Task: estimate the rVV10 result for TaMnPd6 (P4/mmm).
Answer: formation energy per atom -0.37 eV/atom

Task: estimate the PET-OMAD-S (machine-learned potential) result for Ge3SSe2 (C2/c).
Answer: formation energy per atom -0.25 eV/atom

Task: estimate the vdW-DF-C09 result for TaRbCl6 (C2/m).
Answer: formation energy per atom -1.85 eV/atom
Experimentally, TaRbCl6 (phase not stated) has a formation enthalpy of -1363.9 kJ/mol, or -1.767 eV/atom (single crystal, 298 K).

Q: What does r²SCAN give for Rb2LiNdB2O6 (Pbcm)?
A: The formation energy per atom is -2.71 eV/atom.